Simulation summary

SnGe3 in R-3m by MACE-MPA-0 (machine-learned potential) -> cell volume (hexagonal axes) 628.2 Å³, number of formula units Z 6, volume per atom 26.18 Å³
L12 CoPt3 by optB88-vdW -> cell volume (Z = 1) 58.76 Å³, volume per atom 14.69 Å³
orthorhombic Mg2DyIn3 in Cmmm, #65 by MACE-MPA-0 (machine-learned potential) -> cell volume 288.9 Å³, number of atoms in the cell 12
hexagonal PbZnSSe in P63mc, #186 by rev-vdW-DF2 -> cell volume (Z = 2) 205.0 Å³
tetragonal Ag2CdO2 in P41212, #92 by DFT-HSE06 -> cell volume 334.8 Å³, number of formula units Z 4
hexagonal Ni3Ga2Al in P6/mmm, #191 by DFT-r2SCAN -> cell volume (Z = 1) 82.86 Å³, volume per atom 13.81 Å³
rhombohedral C in R-3m, #166 by DFT (LDA) -> cell volume (hexagonal axes) 108.2 Å³, number of atoms in the cell 12
trigonal In3PAs2 in P3m1, #156 by PET-OMAD-S (machine-learned potential) -> cell volume 163.6 Å³, number of atoms in the cell 6
tetragonal Ca3ZnN2O in P4/mmm, #123 by vdW-DF3-opt1 -> cell volume (7 atoms) 104.8 Å³
NbV2C in Cmcm by DFT-r2SCAN -> cell volume 189.4 Å³, number of formula units Z 4
C8H12BrNO3 in P1 by r2SCAN+rVV10 -> cell volume (50 atoms) 465.0 Å³, volume per atom 9.300 Å³
MgCuP in P63mc by DFT (LDA) -> cell volume (Z = 2) 86.46 Å³
orthorhombic TiB in Cmcm, #63 by DFT-PBEsol -> cell volume 83.07 Å³, number of atoms in the cell 8
Cd3ZnSe4 in P3m1 by DFT-PBEsol -> cell volume 212.5 Å³, number of formula units Z 1
cubic Ru13Sn3 in Pm-3m, #221 by DFT-PBEsol -> cell volume 235.7 Å³, number of formula units Z 1, volume per atom 14.73 Å³
trigonal V10Si6N in P-31m, #162 by DFT-r2SCAN -> cell volume (Z = 1) 208.4 Å³
monoclinic FrK2AgAu2P2 in C2/m, #12 by DFT-HSE06 -> cell volume 462.6 Å³, number of formula units Z 2
tetragonal NiPdPtAl in I-4m2, #119 by DFT-r2SCAN -> cell volume (Z = 2) 108.0 Å³
tetragonal Mg2Nb2Sc in I4/mmm, #139 by optPBE-vdW -> cell volume (10 atoms) 201.4 Å³
trigonal KSb in P3121, #152 by HSEsol -> cell volume (Z = 3) 235.9 Å³, volume per atom 39.32 Å³
orthorhombic Mn6WFe in Amm2, #38 by PET-OMat-S (machine-learned potential) -> cell volume 189.5 Å³, number of atoms in the cell 16
trigonal Cr4Mo3WN8 in P-3m1, #164 by DFT-PBE (remark: doubtful) -> cell volume (16 atoms) 146.5 Å³
cubic MoRuSi in F-43m, #216 by SevenNet-l3i5 (machine-learned potential) -> cell volume (12 atoms) 193.0 Å³
trigonal HgZn2Te3 in P3m1, #156 by PET-OMat-S+D3(BJ) (machine-learned potential) -> cell volume 182.5 Å³, number of atoms in the cell 6
rhombohedral CaYAsS in R3m, #160 by DFT-PBEsol -> cell volume (hexagonal axes, 12 atoms) 280.3 Å³
monoclinic Ag2ZnSnSTe3 in Cm, #8 by DFT-PBEsol -> cell volume (16 atoms) 458.8 Å³
CuBO2 in R-3m by vdW-DF-cx -> cell volume (hexagonal axes) 90.84 Å³, number of formula units Z 3, volume per atom 7.570 Å³
tetragonal Na4RuIr3Ge4 in P-42m, #111 by r2SCANh -> cell volume (Z = 1) 234.7 Å³
rock-salt AgF in Fm-3m by DFT-PBEsol -> cell volume 116.8 Å³, number of atoms in the cell 8
orthorhombic Ta2MoCo5 in Pmmm, #47 by MS-B86bl -> cell volume 99.55 Å³, number of formula units Z 1
monoclinic AuBiTe in C2/c, #15 by DFT-r2SCAN -> cell volume 708.1 Å³, number of atoms in the cell 24
monoclinic SnSi3Ge4 in Cm, #8 by DFT-r2SCAN -> cell volume 367.5 Å³, number of formula units Z 2